PtNiCa2P2 [Pmc21, No. 26] by DFT-r2SCAN => average Ca Bader charge 1.42 e, average Ni Bader charge -0.20 e, average Pt Bader charge -0.91 e, average P Bader charge -0.87 e
In2Au8Ge [Immm, No. 71] by DFT-r2SCAN => average Au Bader charge -0.28 e, average In Bader charge 0.91 e, average Ge Bader charge 0.43 e
PdBa2Si3 [Fmmm, No. 69] by DFT-r2SCAN => average Ba Bader charge 1.25 e, average Pd Bader charge -0.91 e, average Si Bader charge -0.53 e
MnTmGe [Pnma, No. 62] by DFT-r2SCAN => average Tm Bader charge 1.49 e, average Mn Bader charge 0.20 e, average Ge Bader charge -1.69 e
Y2Ir3Ge [P63/mmc] by DFT-r2SCAN => average Y Bader charge 1.67 e, average Ir Bader charge -1.17 e, average Ge Bader charge 0.16 e
GaAu2Ca3 [P4/mmm, No. 123] by DFT-r2SCAN => average Ca Bader charge 1.36 e, average Au Bader charge -1.40 e, average Ga Bader charge -1.28 e
PuSr2Rb3O6 [C2/m, No. 12] by r²SCAN+U => average Rb Bader charge 0.81 e, average Sr Bader charge 1.57 e, average Pu Bader charge 2.52 e, average O Bader charge -1.35 e
Mo3CuNa4O12 [P-1, No. 2] by r²SCAN+U => average Na Bader charge 0.90 e, average Cu Bader charge 1.31 e, average Mo Bader charge 2.75 e, average O Bader charge -1.10 e